{"compound": "Rb₂AgPdCl₅", "space_group": "#123", "method": "an optimally tuned hybrid (PBE-based, with a spin-orbit correction)", "computed band gap indirectness (E_dir − E_g) from the optimally tuned hybrid [eV]": 0.66}
{"compound": "Ruddlesden–Popper NaYTiO₄", "space_group": "#113", "method": "an optimally tuned hybrid (PBE-based, with a spin-orbit correction)", "computed band gap indirectness (E_dir − E_g) from the optimally tuned hybrid [eV]": 0.00}
{"compound": "PbB₄O₇", "space_group": "#31", "method": "an optimally tuned hybrid (PBE-based, with a spin-orbit correction)", "computed band gap indirectness (E_dir − E_g) from the optimally tuned hybrid [eV]": 0.61}
{"compound": "NaZn₃GaO₅", "space_group": "#1", "method": "an optimally tuned hybrid (PBE-based, with a spin-orbit correction)", "computed band gap indirectness (E_dir − E_g) from the optimally tuned hybrid [eV]": 0.00}